First-principles data

Calculations on Na₂PbSnCl₆ (R3) with hybrid DFT (HSE06) yield a volume of the conventional unit cell (hexagonal axes, Z = 3) of 889.9 Å³.

With r2SCAN+rVV10, we obtain for Ba₃Pb₆Te₂Se₇ (P3̄1m) a volume of the conventional unit cell of 584.8 Å³, a number of atoms in the cell of 18 and a volume per atom of 32.49 Å³.